Calculated properties

Cu2NbPN4 (Pc) by r2SCAN+rVV10 → cell volume V 175.0 Å³, number of atoms in the cell 16
Mg5HfIn6 (Immm) by DFT (r2SCAN) → volume of the unit cell 530.9 Å³, number of formula units Z 2
CoBrF (C2/m) by r2SCAN+U+rVV10 → volume of the conventional unit cell 219.8 Å³, number of atoms in the cell 12
La6Si4I5 (Amm2) by r2SCAN+rVV10 → volume of the unit cell (Z = 2) 1005 Å³
GaAlP2 (P-4m2) by PET-OMAD-S (machine-learned potential) → unit cell volume 81.18 Å³, number of formula units Z 1
Cs2SnGeI6 (Fm-3m) by r2SCAN+rVV10 → volume of the conventional unit cell (40 atoms) 1747 Å³
LiAgCrO4 (Imma) by DFT (r2SCAN) → cell volume 324.0 Å³, number of atoms in the cell 28
NbAl (Cmmm) by PET-OMAD-S (machine-learned potential) → unit cell volume 65.71 Å³, number of atoms in the cell 4, volume per atom 16.43 Å³
TiHg3 (Cmcm) by DFT (r2SCAN) → unit cell volume 345.6 Å³, number of formula units Z 4
Rb2SiF6 (Fm-3m) by PET-MAD-S 1.6 (machine-learned potential) → cell volume V 593.9 Å³, number of atoms in the cell 36, volume per atom 16.50 Å³
copper(II) tetracyanoborate (CuB2C8N8) (C2/m) by r2SCAN+rVV10 → cell volume V 558.6 Å³, number of atoms in the cell 38
langasite-type STGS by hybrid DFT (HSE06) → unit cell volume (Z = 1) 305.0 Å³
PbZnS2 (R3m) by MACE-MPA-0 (machine-learned potential) → cell volume (hexagonal axes) 320.1 Å³, number of atoms in the cell 12, volume per atom 26.67 Å³
Hf3SSe5 (R3) by rVV10 → conventional cell volume (hexagonal axes, Z = 3) 683.5 Å³
TaPtS2Se2 (Cm) by r2SCAN+D3(BJ) → unit cell volume (12 atoms) 248.6 Å³
Sr3Ga4O9 (P-1) by hybrid DFT (HSE06) → cell volume V 487.7 Å³, number of formula units Z 2